Simulation summary

| Formula | Symmetry | Functional | Result |
|---|---|---|---|
| Sr4AsSe2I | P2/m | PET-OMat-S+D3(BJ) (machine-learned potential) | volume of the conventional unit cell (Z = 1) 256.6 Å³; volume per atom 32.08 Å³ |
| TlKO₂ | P-3m1, trigonal | PBEsol | unit-cell volume 63.33 Å³; number of formula units Z 1 |
| Ti₂Sc₂O₇ | Cm, monoclinic | r²SCAN | cell volume (22 atoms) 270.6 Å³ |
| SnInCu₆ | P-6m2, hexagonal | r²SCAN | unit-cell volume 111.7 Å³; number of atoms in the cell 8 |
| Ag₂YP₂ | I4/mmm, tetragonal | PET-OMat-S (machine-learned potential) | volume of the conventional unit cell 189.1 Å³; number of formula units Z 2 |
| Al₈CuNi₄ | R-3m, rhombohedral | r²SCAN | cell volume V (hexagonal axes) 547.6 Å³; number of formula units Z 3; volume per atom 14.04 Å³ |
| Sb | Im-3m | PBE | unit cell volume (2 atoms) 54.54 Å³ |
| Ba₂C₂Te | C2/m, monoclinic | rev-vdW-DF2 | unit cell volume (10 atoms) 306.1 Å³ |
| TiMg₃O₅ | P-1, triclinic | r²SCAN | cell volume (Z = 4) 370.1 Å³ |
| Hf₃SiO₈ | Amm2, orthorhombic | PBEsol | volume of the conventional unit cell 251.4 Å³; number of formula units Z 2 |
| SnZn₂CuSe₄ | I-42m, tetragonal | r2SCAN+rVV10 | cell volume 386.4 Å³; number of formula units Z 2 |
| Ag₄ScCa₂Ge₃ | P-4m2, tetragonal | PBEsol | unit cell volume (10 atoms) 205.4 Å³ |
| NbTa₂Si | Ama2, orthorhombic | PBEsol | volume of the unit cell 260.4 Å³; number of atoms in the cell 16 |
| P2Se3 | P21/m | r2SCAN+rVV10 | cell volume 231.9 Å³; number of formula units Z 2 |
| Mg2Hg2Se3Te | P3m1 | HSEsol | unit cell volume 229.8 Å³; number of atoms in the cell 8; volume per atom 28.73 Å³ |
| FeInLi₂O₄ | I-4m2, tetragonal | LDA | volume of the conventional unit cell 148.9 Å³; number of atoms in the cell 16 |
| Hg₃MgS₂Se₂ | R-3m, rhombohedral | r²SCAN | unit cell volume (hexagonal axes) 518.0 Å³; number of formula units Z 3; volume per atom 21.58 Å³ |
| paraelectric TaLiO₃ | - | LDA | conventional cell volume (hexagonal axes) 305.6 Å³; number of formula units Z 6; volume per atom 10.19 Å³ |
| BZrN2Cl | I-4m2 | PET-MAD-S 1.6 (machine-learned potential) | cell volume 138.4 Å³; number of atoms in the cell 10; volume per atom 13.84 Å³ |
| GaIrZr | P-62m, hexagonal | r²SCAN | unit cell volume (Z = 3) 154.4 Å³ |
| AuLa₂LiO₆ | P2₁/c, monoclinic | r²SCAN | unit-cell volume 250.8 Å³; number of atoms in the cell 20 |
| Co₂Fe₄B₃ | I4/mcm, tetragonal | r²SCAN | conventional cell volume (36 atoms) 322.2 Å³ |
| ZnRuNi₅Hf | Amm2, orthorhombic | PBEsol | volume of the conventional unit cell (16 atoms) 195.7 Å³; volume per atom 12.23 Å³ |
| cubic Laves phase PbAu₂ | - | PET-MAD-S 1.6 (machine-learned potential) | unit-cell volume (24 atoms) 524.0 Å³; volume per atom 21.84 Å³ |